DFT results

| Compound | Theory | Remark | Static relative permittivity |
|---|---|---|---|
| amorphous Si56Ca44 oxynitride with 37% N | DFT-r2SCAN | a learned potential made the glass | 10.642 |
| amorphous Ge56Ti44 oxide | DFT-r2SCAN | a learned potential made the glass | 10.857 |
| glassy As–Sb–P–Se (13 at.% As, 22 at.% Sb, 10 at.% P and 55 at.% Se) | DFT-r2SCAN | a learned potential made the glass | 17.856 |
| amorphous Zn38Sn37In25 oxide | DFT-r2SCAN | a learned potential made the glass | 15.794 |